compound	symmetry	case	functional	result	lab value
Li2ZrC3N6	R-3c	-	r2SCAN	net moment 0.00 μB/atom	-
BaNaSb	P-62m	-	r2SCAN+rVV10	density 4.47 g/cm³; energy above competing phases -80 meV/atom; cohesive energy 3.12 eV/atom	-
YSc4AlN6	Cm	-	SevenNet-0+D3(BJ) (machine-learned potential)	lowest optical phonon at the zone centre (negative if imaginary) 131.6 cm⁻¹	-
antifluorite dirubidium sulfide	-	-	PBEsol	lattice constant a 7.671 Å; density 2.986 g/cm³; mean distance to the nearest neighbour 3.322 Å; shortest distance from S to its first shell of neighbours 3.322 Å; longest distance from S to its first shell of neighbours 3.322 Å	a = 7.65 Å (antifluorite), density 2.91 g/cm³ (293 K)
Si2P2O	Cmc21	-	WC	calculated band gap 1.25 eV	-
Cs2NaBiBr6	I4/m	temperature: 300, bands: hse06, carriers: holes, doping: 19	AMSET (r2SCAN's bands fitted to HSE06's, with spin-orbit coupling)	share of polar phonons in the pure crystal's scattering of holes at 300 K 98 %; rate at which polar phonons scatter holes in the pure crystal at 300 K 776.5 per ps; conductivity with 10¹⁹ holes per cm³ at 300 K by AMSET 2 S/cm; Seebeck coefficient with 10¹⁹ holes per cm³ at 300 K by AMSET 469 μV/K	-
Cd3LiCsO4	C2/m	-	r2SCAN	energy of formation -1.34 eV/atom	-
SbTeBr	Pnma	-	a learned potential, harmonic, on a structure that the potential relaxed and DFT didn't	lowest optical phonon at Γ (negative if imaginary) by a learned potential 25 cm⁻¹; highest phonon at Γ without the LO shift by a learned potential 184 cm⁻¹; lowest phonon among the waves that double the cell (negative if imaginary) by a learned potential 16 cm⁻¹; most imaginary phonon (negative, or 0 if there is none) by a learned potential 0 cm⁻¹; top of the phonon spectrum by a learned potential 185 cm⁻¹; mean phonon frequency by a learned potential 99 cm⁻¹	-
Nb3S5	Cm	-	PBE	density 4.95 g/cm³; energy above competing phases -26 meV/atom; cohesive energy 5.70 eV/atom; states at Fermi level 0.06 per eV per atom	-
PtSnS4	P-3m1	-	r2SCAN+rVV10	lowest optical phonon at the zone centre (negative if imaginary) 27.88 cm⁻¹	-
SnCaLi2S4	Pmn21	-	a learned potential, harmonic, on a structure that the potential relaxed and DFT didn't	lowest optical phonon at Γ (negative if imaginary) by a learned potential 54 cm⁻¹; highest phonon at Γ without the LO shift by a learned potential 418 cm⁻¹; lowest phonon among the waves that double the cell (negative if imaginary) by a learned potential -20 cm⁻¹; most imaginary phonon (negative, or 0 if there is none) by a learned potential -23 cm⁻¹; top of the phonon spectrum by a learned potential 453 cm⁻¹	-
PbFCl-type barium hydride chloride	-	-	r2SCAN	density 4.12 g/cm³; energy above competing phases -42 meV/atom; cohesive energy 3.75 eV/atom	density 4.15 g/cm³ (PbFCl type)